Crystal  Space group  System  Functional  Remark  Result
Cd2GeP4  Pnma  S on P's site, site 4c at 0.1 0.25 0.96  r²SCAN with HSE06 band edges  further charges may be stable  (1+/1−) level relative to the valence band maximum 1.21 eV; (1+/1−) level's depth below the conduction band minimum 0.06 eV
HfS$_3$  P2$_1$/m, no. 11  substitutional As impurity at the S site (AsS), on the 2e position, fractional coordinates 0.03, 0.25, 0.83  DD-RSH-CAM  -  (3+/2+) level relative to the valence band maximum 0.46 eV; (3+/2+) level's depth below the conduction band minimum 1.79 eV; (2+/1+) level relative to the valence band maximum 0.63 eV; (2+/1+) level's depth below the conduction band minimum 1.62 eV; (1+/0) level relative to the valence band maximum 1.28 eV; (1+/0) level's depth below the conduction band minimum 0.97 eV
rhombohedral BiI3  R-3  F on I's site  DFT-HSE06  -  (0/2−) level relative to the valence band maximum 2.47 eV; (0/2−) level's depth below the conduction band minimum 0.61 eV
monoclinic HfO$_2$  P2$_1$/c, no. 14  pair made of a substitutional Mg impurity at the Hf site and H in an interstitial position ($\mathrm{Mg_{Hf}}$–$\mathrm{H_{i}}$)  DFT-r2SCAN  -  (1−/3−) level relative to the valence band maximum 3.89 eV
MgHg2Se3  Imm2  La on Hg's site  r²SCAN+rVV10 with HSE06 band edges  -  (1+/0) level relative to the valence band maximum 0.96 eV; (1+/0) level's depth below the conduction band minimum 0.01 eV
BaBi$_2$O$_4$  C2/m, no. 12  substitutional N impurity at the O site (NO), Wyckoff site 4i, x = 0.08, y = 0, z = 0.17  r²SCAN+rVV10 with HSE06 band edges  -  (3+/2+) level relative to the valence band maximum 0.97 eV; (3+/2+) level's depth below the conduction band minimum 2.75 eV
scheelite ScVO$_4$  -  Sc antisite on the vanadium site ($\mathrm{Sc_{V}}$)  r²SCAN with HSE06 band edges  further charges may be stable  (0/2−) level relative to the valence band maximum 1.30 eV; (0/2−) level's depth below the conduction band minimum 2.68 eV
ordered Hf$_{0.75}$Ti$_{0.25}$O$_2$  P$\bar{1}$, no. 2  substitutional Nb impurity at the Ti site (NbTi)  r²SCAN with HSE06 band edges  further charges may be stable  (1+/0) level relative to the valence band maximum 3.66 eV
CaGa$_2$O$_4$  Pna2$_1$, no. 33  substitutional N impurity at the O site (NO), 4a site at (0.09, 0.13, 0.52)  DFT-HSE06  -  (3+/2+) level relative to the valence band maximum 1.01 eV; (3+/2+) level's depth below the conduction band minimum 3.86 eV; (0/1−) level relative to the valence band maximum 2.81 eV; (0/1−) level's depth below the conduction band minimum 2.06 eV
ordered ZnSe$_{0.75}$S$_{0.25}$  R3m, no. 160  H in an interstitial position ($\mathrm{H_{i}}$)  DFT-HSE06  -  (1+/1−) level relative to the valence band maximum 1.69 eV; (1+/1−) level's depth below the conduction band minimum 0.79 eV
CdSiAsP  Cc, no. 9  substitutional In impurity at the Cd site (InCd)  DFT-HSE06  -  (1+/0) level relative to the valence band maximum 1.79 eV; (1+/0) level's depth below the conduction band minimum 0.03 eV
HgZn3Te4  Pmn21  Te on Zn's site, site 2a at 0 0.83 0.5  r²SCAN+rVV10 with HSE06 band edges  -  (2+/1+) level relative to the valence band maximum 0.16 eV; (2+/1+) level's depth below the conduction band minimum 1.49 eV; (1+/0) level relative to the valence band maximum 0.35 eV; (1+/0) level's depth below the conduction band minimum 1.30 eV; (0/2−) level relative to the valence band maximum 1.15 eV; (0/2−) level's depth below the conduction band minimum 0.49 eV